DFT results

r²SCAN gives SnGe4 (space group C2/m) a unit cell volume of 502.8 Å³ and a number of atoms in the cell of 20. MACE-MPA-0 (machine-learned potential) gives B₂NSb (space group R3m, no. 160) (remark: doubtful: it relaxed to a cell whose proportions differ from the given one's by over 8%) a volume of the conventional unit cell (hexagonal axes, 12 atoms) of 134.5 Å³ and a volume per atom of 11.21 Å³. PBE predicts that GaNiAs (space group F4̄3m, no. 216) has a unit cell volume of 192.6 Å³ and a number of formula units Z of 4. PET-OMat-S (machine-learned potential) predicts that Sr₃Na₃P₂Sb (space group P6̄2m, no. 189) has a unit-cell volume of 249.2 Å³, a number of formula units Z of 1 and a volume per atom of 27.69 Å³. PBE0 gives Zn₂Cs₂AsSb (space group P6̄m2, no. 187) a conventional cell volume of 204.3 Å³ and a number of formula units Z of 1. r²SCAN predicts that MoCu₂O₆ (space group C2/m, no. 12) has a cell volume V (Z = 4) of 458.3 Å³. r²SCAN gives Cr5Se8 (space group C2/m) a unit cell volume (Z = 2) of 596.7 Å³ and a volume per atom of 22.95 Å³. HSE06 predicts that La4PSe3 (space group I4/mmm) has a unit-cell volume (16 atoms) of 446.5 Å³. MEAM (force field) gives CuCo (space group Pm3̄m, no. 221) a cell volume V (2 atoms) of 23.33 Å³. r²SCAN gives CuCoGe (space group P4/nmm, no. 129) a unit cell volume (6 atoms) of 77.04 Å³. HSEsol+SOC predicts that Li3MgO (space group Pm-3m) has a cell volume (5 atoms) of 67.40 Å³ and a volume per atom of 13.48 Å³. LDA predicts that α′-CoFe has a unit cell volume (Z = 1) of 21.22 Å³. PBE+D3(BJ) gives Sc₆TeSe₅ (space group P3m1, no. 156) a cell volume of 270.3 Å³ and a number of formula units Z of 1. PBEsol gives Ti₂HfSi₃ (space group P1̄, no. 2) a unit cell volume (Z = 2) of 183.4 Å³. r²SCAN predicts that Cu₂YLi₂Si₂ (space group R3̄m, no. 166) has a unit-cell volume (hexagonal axes) of 341.5 Å³ and a number of atoms in the cell of 21. r²SCAN gives Al₃Y₂ (space group Immm, no. 71) a unit cell volume (Z = 2) of 227.8 Å³ and a volume per atom of 22.78 Å³. PET-OMat-S (machine-learned potential) gives RhCo4 (space group R-3m) a unit cell volume (hexagonal axes, 15 atoms) of 175.7 Å³. HSE06 predicts that V7O15 (space group P1) has a unit cell volume (Z = 1) of 317.0 Å³ and a volume per atom of 14.41 Å³. PET-OMat-S (machine-learned potential) predicts that In₄N₂PAs (space group Cm, no. 8) has a conventional cell volume (Z = 2) of 346.6 Å³. r²SCAN predicts that NbC (space group P6₃/mmc, no. 194) has a unit cell volume (4 atoms) of 44.88 Å³. PBE gives TaW₇ (space group P4̄m2, no. 115) a unit cell volume of 132.0 Å³ and a number of atoms in the cell of 8. r2SCAN+rVV10 gives NbCsSe₂ (space group P6₃/mmc, no. 194) a unit cell volume (8 atoms) of 200.4 Å³. r2SCAN+SOC gives LaLi4In (space group Cmmm) a cell volume of 272.3 Å³ and a number of atoms in the cell of 12. r²SCAN gives ordered NiSn₀.₂₅Ge₀.₇₅ (space group Pm, no. 6) a volume of the conventional unit cell (8 atoms) of 113.4 Å³.